Simulation summary

With r2SCAN meta-GGA, we obtain for CsAgBr₂ (cesium silver bromide) (space group Cmcm, no. 63) an electronic permittivity of 3.39, a lowest optical vibration of 26 cm⁻¹, a highest vibration at Γ, with the longitudinal shift of 152 cm⁻¹ and a frequency of Ag in step with its own copies of 74 cm⁻¹.